First-principles data

formula, symmetry, method, result
Sr₂AlBiO₆, "P4/mmm, #123", GGA-PBE, unit cell volume (Z = 1) 135.1 Å³
Ca₅Rh₁₉P₁₂, "P-62m, #189", r²SCAN, cell volume (36 atoms) 536.0 Å³